Simulation summary

Calculations on the (100) surface of KBiP2S7 (P21/c) (ending in KS2 over S) with r2SCAN+rVV10 yield a surface energy of 0.24 J/m².

Calculations on the (010) surface plane of monoclinic SrIF₅ (Cm) with r²SCAN yield a surface energy of 0.65 J/m².

With N12-SX, we obtain for the (100) surface of CdO (I4/mcm) (7.6 Å film) (remark: doubtful: it includes the strain energy of another functional's geometry) a surface energy of 0.51 J/m². Experiment gives CdO (Fm-3m) a mean surface energy of 0.5 J/m² (rough surface enthalpy from heat of dissolution of powder, heat of solution calorimetry).

With GGA-PBEsol, we obtain for the (111) surface plane of cubic Hf₂Rh₆C (Fm3̄m) (9.2 Å film) a surface energy of 2.58 J/m².